First-principles data

tetragonal LaY4Ag (space group P4/mmm) by r2SCAN+SOC => unit cell volume (Z = 1) 186.1 Å³
tetragonal LaMnAs (space group P4/nmm) by SevenNet-0 (machine-learned potential) => unit cell volume 125.6 Å³, number of atoms in the cell 6
cubic LuYPd2 (space group Fm-3m) by r2SCAN => volume of the conventional unit cell 330.7 Å³, number of formula units Z 4
orthorhombic B5N4Sb (space group Imm2) by PET-MAD-S 1.6 (machine-learned potential) => volume of the conventional unit cell (20 atoms) 160.1 Å³, volume per atom 8.007 Å³
tetragonal SrNbNO2 (space group P4mm) by PBEsol => unit-cell volume 67.78 Å³, number of atoms in the cell 5
NiAs-type CrTe (space group P63/mmc) by PBE => cell volume V 92.88 Å³, number of atoms in the cell 4
orthorhombic YMgInTe3 (space group Cmcm) by r2SCAN+rVV10 => unit-cell volume 774.7 Å³, number of atoms in the cell 24, volume per atom 32.28 Å³
MgLuCu2 (space group P4/mmm) by WC => unit cell volume 68.46 Å³, number of atoms in the cell 4, volume per atom 17.11 Å³